Simulation summary

Crystal & Space group & Theory & Result \\
\hline
Li3Al2GaO6 & Cm, no. 8 & MS-PBEl & unit cell volume (24 atoms) 252.7 Å³ \\
CSi7 & P-4m2, no. 115 & GFN1-xTB (tight binding) & unit cell volume 150.5 Å³; number of atoms in the cell 8; volume per atom 18.82 Å³ \\